Simulation summary

When Ge₃PbC₄ in Pm, #6 is calculated with PET-OMAD-S (machine-learned potential), the lowest Γ-point phonon frequency excluding acoustic modes (imaginary reported as negative) is 26.62 cm⁻¹.
We ran DFT-r2SCAN on IrLiNaCl₆ in P3̄1c, #163 and found that its asymmetry parameter of the electric field gradient at Cl is 0.21, its unsigned quadrupole coupling constant (QCC) of Cl is 41.1 MHz and its highest Cl NQR frequency is 20.7 MHz.